Calculations on Mo3 Ti1 V3 [#2] with r²SCAN yield a cell volume (14 atoms) of 205.9 Å³ and a volume per atom of 14.71 Å³.
With N12, we obtain for ordered ZnSe0.25Te0.75 [#25] a cell volume of 213.7 Å³ and a number of atoms in the cell of 8.
Calculations on ordered V4Mo0.5W0.5Al [#139] with PET-OMat-S (machine-learned potential) yield a cell volume (24 atoms) of 340.2 Å³.
With HSE06+D3, we obtain for ordered HgGeAs0.5P1.5 [#35] a cell volume of 355.7 Å³, a number of atoms in the cell of 16 and a volume per atom of 22.23 Å³.
With PET-MAD-S 1.6 (machine-learned potential), we obtain for Sc2Al3AgSe8 [Imm2] a cell volume (Z = 2) of 650.4 Å³ and a volume per atom of 23.23 Å³.
Calculations on Ba1 Cu1 Sn3 [#107] with HSE06 yield a cell volume of 270.2 Å³ and a number of formula units Z of 2.
Calculations on TiV2Co6Ni3 [R-3m] with PBE yield a cell volume (hexagonal axes, Z = 3) of 404.3 Å³.
Calculations on C22 Cl14 [#12] with r2SCAN+D3(BJ) yield a cell volume of 1281 Å³, a number of formula units Z of 2 and a volume per atom of 17.79 Å³.
With PBEsol, we obtain for Sb1 Te2 Tl1 [#166] a cell volume (hexagonal axes) of 388.6 Å³, a number of formula units Z of 3 and a volume per atom of 32.38 Å³.
Calculations on B5 In1 N6 [#156] with PBE yield a cell volume of 89.65 Å³, a number of atoms in the cell of 12 and a volume per atom of 7.471 Å³.
With MACE-MPA-0 (machine-learned potential), we obtain for C2 Y1 [#139] a cell volume (6 atoms) of 69.83 Å³.
Calculations on Ba1 Bi8 Ca3 Mg4 [#107] with r²SCAN yield a cell volume of 1001 Å³ and a number of formula units Z of 2.
Calculations on Au1 Ba2 Si3 [#69] with r²SCAN yield a cell volume of 1259 Å³, a number of atoms in the cell of 48 and a volume per atom of 26.23 Å³.
Calculations on baddeleyite-type LuOF with r2SCAN+SOC yield a cell volume (Z = 4) of 159.4 Å³.
With PBE, we obtain for GeSn8C [Imm2] a cell volume (20 atoms) of 613.6 Å³ and a volume per atom of 30.68 Å³.
Calculations on ordered Ge0.2Si0.8C [#82] with PBEsol yield a cell volume of 214.2 Å³ and a number of atoms in the cell of 20.
Calculations on Ir4 Si5 [#11] with r²SCAN yield a cell volume of 260.8 Å³, a number of formula units Z of 2 and a volume per atom of 14.49 Å³.
With PET-OMat-S (machine-learned potential), we obtain for Co1 Cu6 Pt1 [#187] a cell volume (Z = 1) of 98.60 Å³.
Calculations on Cl4 Zr1 [#13] with PBE+D3(BJ) (remark: doubtful) yield a cell volume of 278.1 Å³, a number of atoms in the cell of 10 and a volume per atom of 27.81 Å³.
Calculations on Al1 Ba1 In1 [#139] with vdW-DF3-opt2 yield a cell volume (12 atoms) of 372.1 Å³.
Calculations on Nb1 Ni2 [#63] with MACE-MPA-0 (machine-learned potential) yield a cell volume (12 atoms) of 160.4 Å³ and a volume per atom of 13.37 Å³.
Calculations on Ni2GeSi [P21/m] with PBE yield a cell volume of 105.0 Å³ and a number of atoms in the cell of 8.
With PW91, we obtain for MnWF6 [R-3] a cell volume (hexagonal axes) of 393.7 Å³ and a number of atoms in the cell of 24.
With PET-OMat-S (machine-learned potential), we obtain for Zr3Si3N8 [R-3m] a cell volume (hexagonal axes) of 466.8 Å³ and a number of formula units Z of 3.